Calculations on Heusler Co2FeIn (Fm-3m) with PBEsol+SOC yield a magnetic moment per atom of 1.3 Bohr magnetons per atom.
With DFT (r2SCAN), we obtain for RbK2Gd(PO4)2 (P-3m1) a magnetic moment per atom of 0.5 Bohr magnetons per atom.
With DFT (r2SCAN), we obtain for PrCuGe3 (Cmmm) (remark: 4f moments left out) a magnetic moment per atom of 0.0 Bohr magnetons per atom.
Calculations on ZnGa3As3Te (R3m) with r2SCAN+rVV10 yield a magnetic moment per atom of 0.0 Bohr magnetons per atom.